According to DFT-r2SCAN, intermetallic Ta3Nb2Rh [#123] (-0.75% equibiaxial strain in (001)) has an out-of-plane strain ε⊥ for the (001) orientation of 0.807 %.
According to DFT-r2SCAN, intermetallic Mo2IrRh [#123] (+0.8% equibiaxial strain in (001)) has an out-of-plane strain ε⊥ for the (001) orientation of -0.613 %.
According to DFT-r2SCAN, AlBN2 [#115] (+1% equibiaxial strain in (001)) has an out-of-plane strain ε⊥ for the (001) orientation of -0.629 %.
According to DFT-PBEsol, uranium manganese germanide (UMn2Ge2) [#139] (+3.6% equibiaxial strain in (001)) has an out-of-plane strain ε⊥ for the (001) orientation of -4.035 %.
At the DFT-r2SCAN level, ordered AlAs0.4Sb0.6 [#119] (-2% equibiaxial strain in (001)) shows an out-of-plane strain ε⊥ for the (001) orientation of 1.875 %.